Q: What does DFT-r2SCAN give for CdBeO2 [I-42d]?
A: The isochoric heat capacity (50 K) is 13.2 J/(mol K), the isochoric heat capacity (100 K) is 26.4 J/(mol K), the isochoric heat capacity (200 K) is 51.6 J/(mol K), the isochoric heat capacity (298 K) is 69.2 J/(mol K), the isochoric heat capacity (600 K) is 90.0 J/(mol K) and the isochoric heat capacity (1000 K) is 96.0 J/(mol K).

Q: What does DFT-r2SCAN give for CaIn2Sn2 [Cmcm]?
A: The energy above hull is 101 meV/atom, the cohesive energy is 2.94 eV/atom, the states at Fermi level is 0.54 per eV per atom, the unenhanced Sommerfeld coefficient is 6.30 mJ/(mol K²), the density is 6.35 g/cm³ and the formation energy with spin-orbit coupling is -0.256 eV/atom.

Task: estimate the PBEsol+DMFT result for Y4FeRuCo2 [Pm] (+1.5% equibiaxial strain in (010), other strain components zero).
Answer: electronic heat capacity coefficient γ 53.536 mJ/(mol K²)

Task: estimate the r²SCAN+rVV10 result for Sr6P3S [P21/c].
Answer: energy above hull 115 meV/atom, cohesive energy 3.90 eV/atom, states at Fermi level 0.22 per eV per atom, unenhanced Sommerfeld coefficient 5.1 mJ/(mol K²) and density 3.38 g/cm³

Task: estimate the DFT-r2SCAN result for Pd3InO6 [Cmmm].
Answer: energy above hull 20 meV/atom, cohesive energy 4.05 eV/atom, states at Fermi level 0.18 per eV per atom, unenhanced Sommerfeld coefficient 4.3 mJ/(mol K²) and density 7.58 g/cm³

Q: What does DFT-r2SCAN give for Nb6SbTe [Pm-3]?
A: The energy above hull is 1 meV/atom, the cohesive energy is 5.74 eV/atom, the states at Fermi level is 0.41 per eV per atom, the unenhanced Sommerfeld coefficient is 7.76 mJ/(mol K²), the density is 9.14 g/cm³ and the formation energy with spin-orbit coupling is -0.307 eV/atom.

Task: estimate the DFT-PBEsol result for ZrGeO4 [I41/a] (under 5 GPa).
Answer: lowest optical phonon at the zone centre (negative if imaginary) 161.8 cm⁻¹, mean linear thermal expansion coefficient at 300 K 3.736 10⁻⁶/K, mean Grüneisen parameter at 300 K 0.942, heat capacity at constant pressure at 300 K 107.22 J/(mol K) and entropy at 298.15 K 94.26 J/(mol K)

Task: estimate the DFT-r2SCAN result for ScMo6S8 [P1].
Answer: energy above hull 0.0 meV/atom, cohesive energy 5.11 eV/atom, states at Fermi level 0.51 per eV per atom, unenhanced Sommerfeld coefficient 18.1 mJ/(mol K²) and density 5.24 g/cm³

Q: What does r²SCAN+U give for Y2MnO4(AsO4) [I-4m2]?
A: The isochoric heat capacity (50 K) is 31 J/(mol K), the isochoric heat capacity (100 K) is 97 J/(mol K), the isochoric heat capacity (200 K) is 180 J/(mol K), the isochoric heat capacity (298 K) is 222 J/(mol K), the isochoric heat capacity (600 K) is 272 J/(mol K) and the isochoric heat capacity (1000 K) is 289 J/(mol K).

Task: estimate the DFT-r2SCAN result for Zr2N2Se [P63/mmc].
Answer: vibrational entropy (50 K) 5.5 J/(mol K), vibrational entropy (100 K) 26.5 J/(mol K), vibrational entropy (200 K) 70.5 J/(mol K), vibrational entropy (298 K) 107.0 J/(mol K), vibrational entropy (600 K) 183.5 J/(mol K) and vibrational entropy (1000 K) 245.0 J/(mol K)

Q: What does DFT-r2SCAN give for Rh3CuGa2 [P-3m1]?
A: The energy above hull is 0.0 meV/atom, the cohesive energy is 4.88 eV/atom, the states at Fermi level is 0.44 per eV per atom, the unenhanced Sommerfeld coefficient is 6.24 mJ/(mol K²) and the density is 10.73 g/cm³.

Task: estimate the PBEsol+DMFT result for PdAgO2 [Pmmm] ((001)-plane biaxial strain: -1%).
Answer: electronic heat capacity coefficient γ 5.020 mJ/(mol K²)